compound; symmetry; method; result
Cr23C6-type Fe23B6; -; r²SCAN; cell volume V (Z = 4) 1213 Å³
C20H18; C2; SevenNet-0+D3(BJ) (machine-learned potential); unit cell volume (76 atoms) 653.2 Å³
ZrHfMgCaN4; P2/m; MS-PBEl; volume of the conventional unit cell (Z = 1) 99.89 Å³
MnAl4; Im-3m; PET-OMat-S (machine-learned potential); unit cell volume (Z = 2) 176.8 Å³
Ge2SiAs3; P-3m1; r2SCAN+rVV10; "cell volume V 111.9 Å³; number of atoms in the cell 6; volume per atom 18.65 Å³"
C14H6N4O7; P2_1; r2SCAN+rVV10; "cell volume V 654.1 Å³; number of atoms in the cell 62"
Cu2SnS3; Cc; SevenNet-0 (machine-learned potential); "cell volume 490.7 Å³; number of atoms in the cell 24"
TiHf3S8; Cmmm; LDA; "cell volume 437.8 Å³; number of formula units Z 2"
BiPtRhLi; F-43m; MACE-MPA-0 (machine-learned potential); unit cell volume (16 atoms) 271.6 Å³
AlLiS2; I-42d; r²SCAN; "conventional cell volume (16 atoms) 316.8 Å³; volume per atom 19.80 Å³"
In2Rh; Fm-3m; PBEsol; "volume of the conventional unit cell (Z = 4) 248.5 Å³; volume per atom 20.71 Å³"
FeAlBP3O12; P-3; r2SCAN+U; "cell volume (36 atoms) 401.0 Å³; volume per atom 11.14 Å³"
Li2KRbSe2; P4mm; GAM; "unit cell volume 164.0 Å³; number of formula units Z 1"
SnGa2ZnN4; I-4; MACE-MPA-0+D3(BJ) (machine-learned potential); "cell volume 200.0 Å³; number of formula units Z 2"
BiCu2LaO2Se2; P4mm; MS-B86bl; conventional cell volume (Z = 1) 142.4 Å³
In2S3; R-3; PET-OMat-S (machine-learned potential); unit cell volume (hexagonal axes, Z = 6) 718.1 Å³
MoYRa2O6; Immm; r2SCAN+U; "unit cell volume 306.6 Å³; number of formula units Z 2"
MnFe7; Cmmm; PBEsol; "unit cell volume 172.8 Å³; number of atoms in the cell 16; volume per atom 10.80 Å³"
colusite Cu13Ge3WS16; -; r²SCAN; "unit cell volume 1178 Å³; number of formula units Z 2"
CuIrHf; Cmcm; HSE06; "conventional cell volume (12 atoms) 194.2 Å³; volume per atom 16.19 Å³"
Ni; Fm-3m; AM05; unit cell volume (4 atoms) 41.20 Å³
CrB-type ScSi; -; PET-OMATPES (a learned potential that was trained on r2SCAN), at its own relaxed structure and not DFT's; "cell volume V 145.2 Å³; number of formula units Z 4"
Ba4GeBr4; P-43m; PET-OMat-S (machine-learned potential); unit-cell volume (9 atoms) 437.9 Å³
Pb2Pt3Sb; Cmcm; r2SCAN+rVV10; "unit-cell volume 517.4 Å³; number of formula units Z 4"
BaBi6O20P4; P-1; r²SCAN; "unit cell volume (31 atoms) 435.6 Å³; volume per atom 14.05 Å³"
Zn4CuAu; C2/m; PET-OMAD-S (machine-learned potential); unit cell volume (12 atoms) 165.5 Å³
AcCsF4; P4/mmm; r²SCAN; unit cell volume (6 atoms) 126.6 Å³
GeSe; P63/mmc; LDA; unit cell volume (Z = 2) 85.16 Å³
CuSbTe; Pnma; HSE06; conventional cell volume (12 atoms) 345.5 Å³
ZnPtY2; P4/mmm; r²SCAN; "volume of the unit cell 87.51 Å³; number of atoms in the cell 4"
wurtzite GaAs; P63mc; PBEsol; "unit cell volume 92.90 Å³; number of atoms in the cell 4"
SrBaGe2; Pmc2_1; r²SCAN; "volume of the unit cell 246.2 Å³; number of formula units Z 2"